Simulation summary

Formula; Symmetry; Theory; Work function [eV]
trigonal Hf6C3N5(01-12); P-3m1, no. 164; r2SCAN; 3.18